[rev-vdW-DF2] InGaBN3 (No. 176) (remark: doubtful: the cell and its end members may not have kept one structure): E_mix (ref. InB2N3 and InGa2N3, both P63/mcm) = -7.140 meV/atom